First-principles data

r²SCAN+rVV10 run on Cs2AgTaS4 (space group Fddd) finished: rms displacement along one axis at 298 K (Cs) = 0.182 Å, rms displacement along one axis at 298 K (Ag) = 0.182 Å, rms displacement along one axis at 298 K (Ta) = 0.125 Å, rms displacement along one axis at 298 K (S) = 0.157 Å